Task: estimate the DFT (PBEsol) result for HgZn2CdSSe3 (Cm).
Answer: unit cell volume 389.3 Å³ and number of formula units Z 2

Q: What does r²SCAN+U give for Li2CrCl4 (Cmce)?
A: The unit cell volume (Z = 4) is 547.1 Å³.

Q: What does r²SCAN-L give for Sb2S5 (C2/c)?
A: The unit cell volume (28 atoms) is 698.4 Å³.

Task: estimate the DFT (r2SCAN) result for CsCuZnS2 (Cmme).
Answer: unit cell volume (20 atoms) 496.4 Å³ and volume per atom 24.82 Å³

Task: estimate the HISS result for AgPtCuAl (Pmmm).
Answer: unit cell volume 58.02 Å³ and number of formula units Z 1

Q: What does r²SCAN+rVV10 give for Li3Ba2AgTe4 (Pmc2_1)?
A: The unit cell volume (40 atoms) is 1158 Å³.

Q: What does DFT (r2SCAN) give for CaEu2O3 (C2/c)?
A: The unit cell volume is 369.6 Å³ and the number of formula units Z is 4.

Task: estimate the DFT (PBEsol) result for LaNbSe4 (P2/c).
Answer: unit cell volume 309.9 Å³ and number of formula units Z 2